DFT results

[DFT (PBE)] C, sheet, +1% uniaxial strain in its plane, at right angles to a shortest lattice vector: height difference Δz between the highest and lowest atoms = 0.000 Å